Simulation summary

We ran r²SCAN+U+rVV10 on Al2VBr8 in C2/c and found that its maximum spin moment within an atomic sphere is 2.59 μB. When NaMg2AlS4 in I-42m (-1.2% biaxial strain in the (100) plane) is calculated with HSE06+BSE, the refractive index at 589 nm including excitonic effects is 2.248. When PtTe in R-3m is calculated with r²SCANh, the unit cell dimension a is 3.970 Å and the unit-cell edge length c is 20.469 Å. In experiments on PtTe (R-3m), a = 3.963, c = 19.983 Å (ZrCl type, monoclinic structure described in idealised rhombohedral symmetry, hexagonal axes). We ran r²SCAN + spin-orbit coupling on electrons in ZnRe2O8 in P-3m1 (remark: The electrons are so heavy that they may hop rather than move in bands, which the calculation assumes) and found that its Seebeck coefficient at 600 K and a carrier concentration of 1e+18 cm⁻³ is -817 μV K⁻¹, its Seebeck coefficient at 600 K and a carrier concentration of 1e+19 cm⁻³ is -618 μV K⁻¹, its Seebeck coefficient at 600 K and a carrier concentration of 1e+20 cm⁻³ is -420 μV K⁻¹ and its Seebeck coefficient at 600 K and a carrier concentration of 1e+21 cm⁻³ is -222 μV K⁻¹.